Simulation summary

* Ag2MgO2 (space group I-42d): r2SCAN atomic volume 13.5 Å^3/atom
* HfTaNbAl9 (space group Fmm2): MACE-MPA-0 (machine-learned potential) atomic volume 15.8 Å^3/atom
* RbNiO6I (space group P312), at 4.5 gigapascals: LDA atomic volume 14.0 Å^3/atom
* Rb2TaSI5 (space group I4mm): HSE06 atomic volume 42.1 Å^3/atom